hexagonal FeSc2AlO6 in P-6m2 was studied in r2SCAN+U, where its spin-spiral stabilization energy relative to the most stable collinear configuration equals 17.9 meV per magnetic atom, its turn angle per unit length of the magnetic spiral equals 750 ° per nm, its pitch length of the magnetic spiral equals 5 Å and its canting angle from collinear alignment of the spin spiral's closest spins that rotate relative to each other equals 60 °.